With r²SCAN+rVV10 with HSE06 band edges, we obtain for Ag (111) deposited on HfSiO4 (101) (zircon type) an electron barrier of 3.69 eV.

Calculations on the Cu3Au (100) [Pm-3m]/LaSF (001) [P4/nmm] interface with r²SCAN+rVV10 with HSE06 band edges (remark: this method failed a lab check: a barrier's change between two metals on one substrate) yield an electron barrier of -0.0846 eV and a hole barrier of 2.44 eV.

With r²SCAN+rVV10 with HSE06 band edges, we obtain for Rh(001) on SrMoO4(112) (scheelite structure) an electron barrier of 1.46 eV.

Calculations on the interface of HfN(111) on GaN(0001) with HSE06 (remark: the cell has a built-in field; an idealized interface; the same calculation in r2SCAN failed its lab check on Si and Ge) yield an electron barrier of 0.72 eV and a hole barrier of 2.48 eV.

Calculations on an amorphous La0.7Nb0.3O1.8 gate dielectric on GaN with r²SCAN with hybrid band edges (remark: a learned potential made the glass; this method failed a lab check: barrier for electrons) yield an electron barrier of 1.597 eV.

With r²SCAN+rVV10 with HSE06 band edges, we obtain for the PtTe–1L-MoTe2 interface (remark: this method failed a lab check: a barrier's change between two contacts, against spectra) an electron barrier of 0.947 eV and a hole barrier of 0.429 eV.

With r²SCAN+rVV10 with HSE06 band edges, we obtain for the HfH2 (101) [I4/mmm]/AgAlTe2 (110) [I-42d] interface (remark: this method failed a lab check: a barrier's change between two metals on one substrate) an electron barrier of 0.956 eV and a hole barrier of 1.01 eV.

Calculations on the interface between Lu3Si5 and Si (110), with Al segregated at the interface with r²SCAN with HSE06 band edges (remark: this method failed its lab check) yield an electron barrier of 0.54 eV and a hole barrier of 0.58 eV.

With r²SCAN+rVV10 with HSE06 band edges, we obtain for the Rh (100) [Fm-3m]/CuI (100) [F-43m] interface (remark: this method failed a lab check: a barrier's change between two metals on one substrate) an electron barrier of 2.01 eV and a hole barrier of 0.547 eV.

With r²SCAN+rVV10 with HSE06 band edges, we obtain for the ThIr5 (10-10) [P6/mmm]/HfZrO4 (101) [P-1] [baddeleyite (-101)] interface (remark: this method failed a lab check: a barrier's change between two metals on one substrate) an electron barrier of 1.29 eV and a hole barrier of 4.07 eV.

With r²SCAN+rVV10 with HSE06 band edges, we obtain for Cmcm ZrGe2(010) on Fm-3m SrS(100) (remark: this method failed a lab check: a barrier's change between two metals on one substrate) an electron barrier of 0.391 eV and a hole barrier of 3.03 eV.

With r²SCAN+rVV10 with HSE06 band edges, we obtain for the VP (10-10) [P6_3/mmc]/SrAu2O4 (101) [I4_1/a] interface (remark: this method failed a lab check: a barrier's change between two metals on one substrate) an electron barrier of 0.442 eV and a hole barrier of 2.69 eV.

Calculations on Au (111) deposited on MgWO4 (010) (wolframite type) with r²SCAN+rVV10 with HSE06 band edges yield an electron barrier of 1.91 eV.

With r²SCAN with HSE06 band edges, we obtain for WNi4 on SiGe(001) (remark: this method failed its lab check) an electron barrier of 0.70 eV and a hole barrier of 0.33 eV.

With r²SCAN+rVV10 with HSE06 band edges, we obtain for the Pt2Si (101) [I4/mmm]/AlF3 (01-12) [R-3c] interface (remark: this method failed a lab check: a barrier's change between two metals on one substrate) an electron barrier of 2.34 eV and a hole barrier of 8.41 eV.

With r²SCAN with HSE06 band edges, we obtain for the interface between NbSi2 and GaSb (001) (remark: this method failed a lab check: a barrier's change between two contacts on one III–V crystal; this method failed a lab check: a barrier's change between two nitrides or other such compounds on Si or Ge) an electron barrier of 0.48 eV and a hole barrier of 0.06 eV.

Calculations on the W (110) [Pm-3n]/SiB3 (010) [Imma] interface with r²SCAN+rVV10 with HSE06 band edges (remark: this method failed a lab check: a barrier's change between two metals on one substrate) yield an electron barrier of 0.626 eV and a hole barrier of 1.56 eV.

Calculations on the MnAs (10-11) [P6_3/mmc]/GaSe (0001) [P6_3/mmc] interface with r²SCAN+rVV10 with HSE06 band edges (remark: this method failed a lab check: a barrier's change between two metals on one substrate) yield an electron barrier of 1.26 eV and a hole barrier of 0.531 eV.

With r²SCAN with HSE06 band edges, we obtain for Ta on 6H-SiC(0001) (remark: this method failed its lab check) an electron barrier of 0.52 eV and a hole barrier of 2.39 eV. In the lab, Ta on SiC (4H) shows a Schottky barrier for electrons of 1.1 eV ((0001) face, I-V).

With r²SCAN with HSE06 band edges, we obtain for the interface between FeB4 and Ge (110) (remark: this method failed its lab check) an electron barrier of 0.51 eV and a hole barrier of 0.14 eV.

With r²SCAN+rVV10 with HSE06 band edges, we obtain for Ag (001) deposited on BaO (001) (rock salt type) an electron barrier of 1.89 eV.

Calculations on Pm-3n Nb3Au(110) on R-3m LaSb5O12(10-14) with r²SCAN+rVV10 with HSE06 band edges (remark: this method failed a lab check: a barrier's change between two metals on one substrate) yield an electron barrier of 1.37 eV and a hole barrier of 3.34 eV.

With r²SCAN+rVV10 with HSE06 band edges, we obtain for the TiSe2–1L-α-In2Se3 (octahedral In down) interface (remark: this method failed a lab check: a barrier's change between two contacts, against spectra) an electron barrier of 0.127 eV and a hole barrier of 1.41 eV.

With r²SCAN with HSE06 band edges, we obtain for MgIn on ZnO(0001) (remark: this method failed its lab check) an electron barrier of -1.09 eV and a hole barrier of 3.59 eV.